Calculated properties

Within PBEsol, cubic Eu₃InO in No. 221 is found to have a unit-cell volume (Z = 1) of 120.1 Å³ and a volume per atom of 24.02 Å³.
Within r2SCAN, monoclinic Fe₈Rh₃Al in No. 6 is found to have a unit-cell volume (12 atoms) of 151.0 Å³.